According to optB88-vdW, Zr2SeS in Pc has a volume of the unit cell of 153.4 Å³ and a number of atoms in the cell of 8.